## FeB3 (P21/m)
r²SCAN results
largest site-resolved magnetic moment: 0.74 μ_B
magnetic polarization J: 0.00 T
magnitude of the spin polarization at the Fermi level: 0.00 %
energy advantage of parallel spin alignment over the best alternative arrangement: -21 meV per magnetic atom

## intermetallic Mg5Rh2 (P6_3/mmc, #194)
r²SCAN results
reflection dip wavelength λ_dip: 410 nm
reflectivity at the dip: 54 %

## SnSi5C6 (P3m1, #156), ε_biax = -2.4% in the (0001) plane, all other strains zero
PET-OMat-S+D3(BJ) (machine-learned potential) results
strain energy per atom: 21.86 meV/atom
average in-plane normal stress (+ tensile, − compressive): -13.74 GPa

## RbCeZn2Br8 (rubidium cerium zinc bromide) (R-3, #148)
r²SCAN+U results
E_above_hull: 46 meV/atom
crystallographic density Dx: 4.07 g/cm³

## HfSiTe (P4/nmm, #129)
vdW-DF-cx results
sliding barrier ΔE_slide: 14.43 meV/Å^2
interlayer slip barrier (harder-to-shear interface if there are two): 14.43 meV/Å^2

## KLi2P (potassium lithium phosphide) (R-3m, #166)
PBEsol results
elastic constant C13: 0.60 GPa
elastic constant C33: 35.88 GPa
elastic constant C44: 6.89 GPa
VRH Poisson's ratio: 0.205
aggregate compressional wave velocity VP: 5.377 km s⁻¹
polycrystalline shear wave velocity: 3.275 km s⁻¹

## BaCdAsF (P4/nmm, #129)
HSE06 with spin-orbit coupling where it matters, averaged at 300 K, over all directions results
average hole effective mass (HSE06): 0.55 m₀

## intermetallic Sc5MgCo4 (P4/mmm, #123)
r²SCAN results
magnesium electric field gradient (Vzz): -0.79 ×10²¹ V/m²
η of the EFG at Mg: 0.00
magnitude of e²qQ/h at the Mg site: 3.81 MHz
highest pure quadrupole resonance frequency of magnesium: 1.14 MHz

## BaPd2Sb2 (barium palladium antimonide) (P4/nmm, #129), (101)-oriented surface, terminated by a half layer of Ba over PdSb
r²SCAN results
outward relaxation of surface Ba atoms relative to the slab center: -0.23 Å

## pyrochlore Cd2Re2O7
BEEF-vdW results
formation energy per atom: -1.36 eV per atom

## orthorhombic PtGe2(110)/trigonal TiSe2(0001)
r²SCAN+rVV10 results
W_sep: 0.53 J/m²
shortest distance across the interface: 2.50 Å
contact potential Vc: -0.92 eV

## Tl3Bi2NpS6 (C2/m)
r²SCAN+rVV10 results
me* (7° from [10−1]): 0.17 m₀
conduction-band effective mass along b: 0.42 m₀
me* (12° from [101]): 0.43 m₀

## Ra6EuCl2F12 (P-6)
r²SCAN results
mean net atomic charge of Ra from Bader analysis: 1.73 e
mean net atomic charge of Eu from Bader analysis: 1.70 e
mean net atomic charge of Cl from Bader analysis: -0.83 e
mean net atomic charge of F from Bader analysis: -0.87 e

## orthorhombic perovskite YGaO3
MACE-MPA-0+D3(BJ) (machine-learned potential) results
compression modulus: 188 GPa

## ZnNiAl4O8 (R3m), at 600 K
r²SCAN+U results
wavenumber below which modes carry 50% of the heat in a polycrystal with 100 nm grains: 155 1/cm
wavenumber below which modes carry 90% of the heat in a polycrystal with 100 nm grains: 478 1/cm

## TlSc2F7 (thallium scandium fluoride) (Cmmm, #65)
r²SCAN results
energy separation ΔE to the next valence band: 1.37 eV

## Sc5GaSb3 (scandium gallium antimonide) (Pnma, #62)
r²SCAN results
Fermi-level DOS projected onto Sc 3d orbitals (per eV per Sc atom): 1.17
Fermi-level DOS projected onto Ga 4s orbitals (per eV per Ga atom): 0.006
Fermi-level DOS projected onto Ga 4p orbitals (per eV per Ga atom): 0.11
Fermi-level DOS projected onto Sb 5s orbitals (per eV per Sb atom): 0.006
Fermi-level DOS projected onto Sb 5p orbitals (per eV per Sb atom): 0.059

## Ca3InN3 (calcium indium nitride) (P6_3/m, #176)
r²SCAN results
effective mass of electrons in the (001) plane: 0.22 m₀
electron effective mass along [001]: 0.33 m₀

## GaCrTe3 (Pnma)
r²SCAN+rVV10 results
magnetic ordering temperature in the mean-field approximation: 228 K
Curie–Weiss θ: 228 K
magnon bandwidth: 70 meV
spin wave stiffness D: 29 meV Å²
exchange stiffness coefficient: 0.24 pJ/m

## BiSb2 (C2/m), 121Sb Mössbauer spectrum
r²SCAN+rVV10 results
site-averaged isomer shift δIS (rel. to InSb): -2.44 mm/s

## intermetallic Pd2Pt4Ag (C2/m, #12)
r²SCAN results
Drude plasma energy ħΩ_p: 3.94 eV
RMS Fermi velocity: 2.57 ×10⁵ m/s
ρ0λ product: 10.3 ×10⁻¹⁶ Ω m²
lowest Drude plasma frequency: 3.47 eV
maximum plasma frequency: 4.17 eV
resistivity–mean free path product along the best axis: 8.87 ×10⁻¹⁶ Ω m²

## K3Sm2YSe6 (potassium samarium yttrium selenide) (C2/m, #12)
r²SCAN+rVV10 results
formation energy per atom: -2.05 eV per atom

## NaLiIn2Cl4 (sodium lithium indium chloride) (P1, #1)
r²SCAN+rVV10 shifted to the HSE06 gap results
n(589 nm) at 50° from c: 2.11
RI at 589 nm (vibration direction 48° from a): 2.17
589 nm refractive index along an indicatrix axis inclined at 8° to b: 2.78

## Ga4In2PSb5 (P3m1, #156), +2.4% biaxial strain parallel to (11-20)
MACE-MPA-0 (machine-learned potential) results
volume: 31.2 Å³ per atom

## CuHgInTe3 (Cm)
r²SCAN + SOC results
remark: The undoped crystal's own electrons and holes change the coefficient by 10 μV/K or more up to 10¹⁹ per cm³ at 300 K, up to 10¹⁹ at 600 K and up to 10²⁰ at 900 K, and the second set's often at heavier doping and lower temperature too. Those values, of which some even have their sign reversed, hang on the gap, and on giving electrons and holes the same relaxation time. r2SCAN usually makes a gap too narrow. HSE06 gives these bands a gap of 0.34 eV
intrinsic Seebeck coefficient at 300 K with DOS scattering: -79 μV K⁻¹
intrinsic Seebeck coefficient at 600 K with DOS scattering: -54 μV K⁻¹
intrinsic Seebeck coefficient at 900 K with DOS scattering: -44 μV K⁻¹

## NbAgIn2 (P4/mmm)
r²SCAN results
volume-normalised absorption cross-section of a small spherical particle in water over 400–700 nm: 11 μm²/μm³
volume-normalised absorption cross-section of a small spherical particle in water over 700–1350 nm: 6.1 μm²/μm³

## LiBa2AlS4 (lithium barium aluminum sulfide) (P2_1/m, #11), holes
HSE06 + SOC results
thermopower at 600 K for a doping level of 1e+18 cm⁻³: 647 μV K⁻¹
thermopower at 600 K for a doping level of 1e+19 cm⁻³: 449 μV K⁻¹
thermopower at 600 K for a doping level of 1e+20 cm⁻³: 256 μV K⁻¹
thermopower at 600 K for a doping level of 1e+21 cm⁻³: 90 μV K⁻¹

## trigonal HfTe2(0001)/monoclinic Bi2In4S9(101)
r²SCAN+rVV10 results
remark: this method failed a lab check: work of separation
W_sep: 0.26 J/m²

## B19 MoPt
PBEsol+DMFT results
largest local d moment surviving at long times in the paramagnet: 0.046 μ_B
largest instantaneous d-electron local moment: 1.754 μ_B
effective mass enhancement: 1.084

## LiUCo2B8 (lithium uranium cobalt boride) (Pmc2_1, #26), (111)-oriented surface
r²SCAN results
surface formation energy: 2.18 J/m²

## La2O2Se (P-3m1), (0001) surface, ending in O over La
r²SCAN results
isotropic surface stress f (tensile positive): 3.4 N/m

## KSnFI2 (P2_1/m, #11)
r²SCAN+D3(BJ) results
hole effective mass (harmonic mean over directions): 1.102 m₀